Calculated properties

Compound	Symmetry	Theory	Result
SbSe2	C2/m	rev-vdW-DF2	unit cell volume 647.5 Å³; number of atoms in the cell 24
Ba2ZrGeO6	P4/mmm	AM05	unit-cell volume 133.6 Å³; number of formula units Z 1
SnZn3S2Se2	Cmm2	r2SCAN	unit cell volume 370.0 Å³; number of atoms in the cell 16
Ca2ZnO3	Immm	r2SCAN	volume of the conventional unit cell (Z = 2) 148.3 Å³
TiTaNbAl	F-43m	r2SCAN	unit-cell volume (16 atoms) 273.2 Å³; volume per atom 17.07 Å³
Ti2Mg	C2/m	HSEsol	unit cell volume (Z = 2) 109.9 Å³
Ce2Mg3Al7C8	P3m1	r2SCAN	conventional cell volume (20 atoms) 253.6 Å³
SnSi3C2Ge2	Pmm2	PBEsol	unit cell volume 131.5 Å³; number of atoms in the cell 8
KVRe2O8	P-3m1	PBE+U	unit cell volume (12 atoms) 216.8 Å³; volume per atom 18.07 Å³
KGePo3	P-1	r²SCAN+rVV10	unit cell volume 375.9 Å³; number of atoms in the cell 10
V2CN	P4/mmm	MACE-MPA-0 (machine-learned potential)	cell volume (Z = 1) 35.21 Å³
AlB5N4P2	Cm	r2SCAN	cell volume V (24 atoms) 270.9 Å³
UCu5	F-43m	r2SCAN	conventional cell volume (24 atoms) 345.6 Å³
Cd2SeTe	R-3m	PBEsol	unit cell volume (hexagonal axes) 295.2 Å³; number of formula units Z 3
Ca8As2S5	P21/c	r2SCAN	volume of the unit cell (60 atoms) 1498 Å³; volume per atom 24.97 Å³
Li2ZnSc2Se4S	Cm	r2SCAN	volume of the unit cell 497.7 Å³; number of formula units Z 2
Rb2MgSnTe4	I-42m	LDA	unit cell volume (16 atoms) 533.7 Å³
ScNbO4	Cmmm	PBE	unit cell volume (12 atoms) 145.6 Å³; volume per atom 12.13 Å³
orthorhombic MoO3	-	LDA	cell volume V 190.0 Å³; number of atoms in the cell 16
cubic perovskite NaTaO3	-	HSE06	unit cell volume 61.17 Å³; number of atoms in the cell 5
LuFeO3 orthoferrite	-	r²SCANh	unit cell volume 217.2 Å³; number of formula units Z 4
Cu3VO4	I-42m	r2SCAN	cell volume 184.5 Å³; number of atoms in the cell 16
C6H4BClF3PO2	C2/c	rVV10	unit-cell volume 1890 Å³; number of atoms in the cell 144
SnSiO4	P21	SevenNet-0 (machine-learned potential)	unit cell volume 229.0 Å³; number of formula units Z 2
Sc2Se3	R-3c	AM05	volume of the unit cell (hexagonal axes) 715.8 Å³; number of atoms in the cell 30
MgTi3O4	Pnma	r²SCAN+U	cell volume (32 atoms) 331.2 Å³
C6H8CdN10O2	Fdd2	r²SCAN+rVV10	volume of the unit cell (216 atoms) 2290 Å³
Na2TaNbO6	R-3	PBEsol	unit cell volume (hexagonal axes, 30 atoms) 355.1 Å³
NaLiZn4In2Te8	Pm	HSE06	unit cell volume 514.9 Å³; number of atoms in the cell 16
thorite (ThSiO4)	-	r2SCAN	cell volume V 323.6 Å³; number of formula units Z 4; volume per atom 13.48 Å³
CePdSi3	I4mm	r2SCAN	unit-cell volume 179.4 Å³; number of atoms in the cell 10; volume per atom 17.94 Å³
CrIr2	C2/m	MACE-MPA-0 (machine-learned potential)	unit cell volume (Z = 4) 162.1 Å³